Computed values

At the DFT (r2SCAN) level, MoMn7Sb4 (space group P4mm) (remark: the magnetic order is undecided) shows a total spin moment of 0.66 μB/formula unit.
At the r2SCAN+rVV10 level, PHF4 (space group Pnma) shows a total magnetic moment of 0.00 μB/formula unit.